Simulation summary

Within PBEsol+DMFT, TiPt2Al (space group P4/mmm) is found to have a Sommerfeld coefficient γ of 8.864 mJ/(mol K²).
NbO (space group Pm-3m) (under 10 GPa pressure) was studied in PBEsol+DMFT, where its Sommerfeld coefficient γ equals 2.478 mJ/(mol K²). Experiment gives NbO (ordered defect NaCl, Pm-3m) at ambient pressure a Sommerfeld coefficient of 2.48 mJ/(mol K²).
BaGa4Al3 (space group P4/mmm) was studied in r²SCAN, where its formation energy relative to the convex hull equals 68 meV/atom, its atomization energy per atom equals 3.27 eV atom⁻¹, its DOS at the Fermi level equals 0.25 per eV per atom, its Sommerfeld constant without mass enhancement equals 4.72 mJ/(mol K²) and its theoretical density equals 4.78 g/cm³.
Zr5Si (space group Cmmm) was studied in r²SCAN, where its formation energy relative to the convex hull equals 198 meV/atom, its atomization energy per atom equals 5.74 eV atom⁻¹, its DOS at the Fermi level equals 1.37 per eV per atom, its Sommerfeld constant without mass enhancement equals 19.38 mJ/(mol K²) and its theoretical density equals 6.35 g/cm³.